TiTa3S8 (P-3m1)
functional: r2SCAN meta-GGA
magnetization M: 0.00 Bohr magnetons per atom